First-principles data

Calculations on ScSI (Pmmn) with r2SCAN+rVV10 yield a magnetic moment of 0.00 μB per atom. Calculations on Ni1 Ti3 (P4_2/nbc) with r2SCAN meta-GGA yield a magnetic moment of 0.00 μB per atom. With r2SCAN+rVV10, we obtain for Er1 O5 Sb1 Zr1 (Pbcn) (remark: 4f moments left out) a magnetic moment of 0.00 μB per atom. With r2SCAN meta-GGA, we obtain for Zr6FeGe2 (P-62m) a magnetic moment of 0.32 μB per atom. Calculations on Cd2 Mg1 Te3 (Cmc2_1) with r2SCAN meta-GGA yield a magnetic moment of 0.00 μB per atom. With DFT (PBEsol), we obtain for Ca1 O4 V2 (Fd-3m) a magnetic moment of 0.57 μB per atom. With DFT (PBEsol), we obtain for Au1 Os2 Sb3 Zr3 (Imm2) a magnetic moment of 0.00 μB per atom. Calculations on Sb3 Se1 Ti5 (P6_3/mcm) with r2SCAN meta-GGA yield a magnetic moment of 0.04 μB per atom. With r2SCAN meta-GGA, we obtain for Bi1 S1 Sc2 (R-3m) a magnetic moment of 0.00 μB per atom. Calculations on MnSO4 (Cmcm) with r2SCAN+U yield a magnetic moment of 0.00 μB per atom. With r2SCAN+rVV10, we obtain for Ge1 Te3 Y1 (P2_1/m) a magnetic moment of 0.00 μB per atom. With r2SCAN+U, we obtain for Cl6 Cs1 K1 Pu1 (Cc) a magnetic moment of 0.44 μB per atom. Calculations on Ag2 Rh1 Y8 (C2/m) with r2SCAN meta-GGA yield a magnetic moment of 0.09 μB per atom. With r2SCAN+rVV10, we obtain for thortveitite-type Mn2As2O7 (remark: not the ground state) a magnetic moment of 0.91 μB per atom. With r2SCAN+U+rVV10, we obtain for Cl2 F2 In2 Mn1 (C2/m) a magnetic moment of 0.00 μB per atom. Calculations on Ca2 Fe1 O6 Pb1 (I4/m) (lattice fixed to that of Sr2FePbO6) with vdW-DF-cx yield a magnetic moment of 0.29 μB per atom. With r2SCAN+U, we obtain for LiMn2(P2O7)2 (P1) a magnetic moment of 0.33 μB per atom. Calculations on the (10-10) surface of MgVN2 (R-3m) (5.8 Å film) with HSE06 hybrid DFT yield a magnetic moment of 0.25 μB per atom. With r2SCAN meta-GGA, we obtain for YB3O6 (P63/mmc) a magnetic moment of 0.00 μB per atom. With r2SCAN+U, we obtain for F6 Fe2 Li1 (P4_2/mnm) a magnetic moment of 0.00 μB per atom. Calculations on Co1 Hg2 Mo1 O6 (P1) with r2SCAN+U yield a magnetic moment of 0.00 μB per atom. With r2SCAN meta-GGA, we obtain for Mg5 Sc6 Tl1 (Cmmm) a magnetic moment of 0.00 μB per atom. With r2SCAN meta-GGA, we obtain for Al2 N1 O1 Ti4 (P-3m1) a magnetic moment of 0.00 μB per atom. Calculations on NbMn2 Laves phase with r2SCAN+rVV10 yield a magnetic moment of 0.00 μB per atom. Calculations on Ge1 O2 (I4/m) with r2SCAN meta-GGA yield a magnetic moment of 0.00 μB per atom. With r2SCAN+U+rVV10, we obtain for beta-K2SO4-type Rb2CoCl4 a magnetic moment of 0.21 μB per atom. With DFT (PBE), we obtain for millerite (NiS) (R3m) a magnetic moment of 0.00 μB per atom. With r2SCAN meta-GGA, we obtain for B1 Ca1 Pd6 Th1 (R3m) a magnetic moment of 0.00 μB per atom. With rMS-RPBEl, we obtain for Fe4 Mn1 Pd4 Pt3 (Pmmm) (lattice fixed to that of MnFe4Pt3Ni4) a magnetic moment of 1.50 μB per atom. Calculations on Ag2 In1 Mn2 S6 (C2/m) with r2SCAN meta-GGA yield a magnetic moment of 0.64 μB per atom. With DFT (PBEsol), we obtain for Ac8 O19 Ru4 (P-4) a magnetic moment of 0.00 μB per atom. With r2SCAN+rVV10, we obtain for Bi3 S6 Y1 (R-3) a magnetic moment of 0.00 μB per atom.